First-principles data

compound, space group, functional, cohesive energy correction ΔE_coh from diffusion quantum Monte Carlo [eV/atom]
Cs4SiTe4, #215, "diffusion Monte Carlo on cohesion (with LDA's fixed nodes, against r2SCAN)", 0.11